crystal	symmetry	method	remark	result
Tl3Mg2MnCl9	P-3m1	DFT-HSE06	-	calculated direct gap Eg^dir 4.99 eV; calculated band gap with SOC 4.61 eV
C28H26N4O4	P-1	DFT-HSE06	-	calculated direct gap Eg^dir 3.31 eV; calculated band gap with SOC 3.31 eV
Cu2HfSeS2	C2/m	DFT-HSE06	-	calculated direct gap Eg^dir 1.30 eV; calculated band gap with SOC 1.14 eV; calculated direct band gap with SOC 1.30 eV
CsAl(PO4)F	P3, no. 143	HSEsol	-	calculated direct gap Eg^dir 6.83 eV; mass density 3.36 g/cc
Tl2Nb3Cl9	C2/m, no. 12	r²SCAN+rVV10	-	calculated direct gap Eg^dir 1.13 eV; calculated band gap with SOC 1.09 eV
TlMnNpCl6	P-31c, no. 163	r²SCAN+U+rVV10	-	calculated direct gap Eg^dir 1.90 eV; calculated band gap with SOC 1.71 eV
AlPO4	I41/amd, no. 141	DFT-HSE06	-	calculated direct gap Eg^dir 7.45 eV
Sr2SeS	R3m, no. 160	DFT-HSE06	-	calculated direct gap Eg^dir 3.73 eV; calculated band gap with SOC 3.16 eV; calculated direct band gap with SOC 3.68 eV
Cs2LiInBr6	R-3m, no. 166	DFT-HSE06	-	calculated direct gap Eg^dir 3.42 eV; calculated band gap with SOC 3.36 eV
Sr5CaO6	C2/m, no. 12	DFT-HSE06	-	calculated direct gap Eg^dir 4.95 eV
Li2Ga7	Cm, no. 8	DFT-r2SCAN	-	calculated direct gap Eg^dir 0.68 eV
Sr2AlAsO6	P63mc, no. 186	DFT-r2SCAN	-	calculated direct gap Eg^dir 3.39 eV
C20H34N6NiO4	P-1, no. 2	DFT-HSE06	-	calculated direct gap Eg^dir 2.99 eV
double perovskite Sr2AlTaO6	Fm-3m	DFT-HSE06	-	calculated direct gap Eg^dir 5.22 eV; calculated band gap with SOC 5.12 eV
Li2NiP2O7	P21, no. 4	DFT-HSE06	-	calculated direct gap Eg^dir 5.92 eV
C6H6CuIN2O	P21/c, no. 14	DFT-HSE06	-	calculated direct gap Eg^dir 1.88 eV; calculated band gap with SOC 1.58 eV; calculated direct band gap with SOC 1.80 eV
AgIBr4	C2/c	r²SCAN+rVV10	-	calculated direct gap Eg^dir 1.70 eV; calculated band gap with SOC 1.62 eV
RbNaZn2Sb2	P-3m1, no. 164	DFT-HSE06	-	calculated direct gap Eg^dir 1.43 eV; calculated band gap with SOC 1.21 eV; calculated direct band gap with SOC 1.21 eV
Mg2CdZnSe4	I-42m	DFT-HSE06	-	calculated direct gap Eg^dir 2.65 eV; mass density 4.31 g/cc; E_hull (compound itself excluded from the hull) 9 meV/atom
C36H30Cl4O2P2Ti	P-1, no. 2	DFT-HSE06	-	calculated direct gap Eg^dir 3.63 eV; calculated band gap with SOC 3.63 eV
NaGe3SbTe5	Cm, no. 8	DFT-HSE06	-	calculated direct gap Eg^dir 1.04 eV; calculated band gap with SOC 0.64 eV
Cs2LaPuO6	Fm-3m, no. 225	DFT-HSE06	-	calculated direct gap Eg^dir 3.06 eV
SrMnTi(PO4)3	Cc, no. 9	DFT-HSE06	-	calculated direct gap Eg^dir 2.77 eV
Hf3Pd3Sb4	I-43d, no. 220	DFT-HSE06	-	calculated direct gap Eg^dir 1.26 eV
Li2CaSiO4	I-42m, no. 121	DFT-r2SCAN	-	calculated direct gap Eg^dir 6.73 eV
K2Mg(SeO3)2	R-3m, no. 166	DFT-HSE06	-	calculated direct gap Eg^dir 6.10 eV; calculated band gap with SOC 6.08 eV
MgCr2Te4	Fd-3m, no. 227	DFT-r2SCAN	-	calculated direct gap Eg^dir 0.92 eV
SrPbMo2O8	I-4m2	DFT-HSE06	-	calculated direct gap Eg^dir 4.99 eV; calculated band gap with SOC 4.70 eV; calculated direct band gap with SOC 4.79 eV
KErTe4	P4/nbm, no. 125	r²SCAN+rVV10	4f levels left out	calculated direct gap Eg^dir 1.26 eV; calculated band gap with SOC 0.23 eV; calculated direct band gap with SOC 1.19 eV
NaBiGe2Cl8	P-1, no. 2	DFT-HSE06	-	calculated direct gap Eg^dir 3.70 eV; calculated band gap with SOC 2.58 eV; calculated direct band gap with SOC 2.84 eV
AgPu(PO4)2	P-1, no. 2	DFT-HSE06	-	calculated direct gap Eg^dir 2.36 eV
MgNbTeO6	P-31c, no. 163	DFT-HSE06	-	calculated direct gap Eg^dir 2.13 eV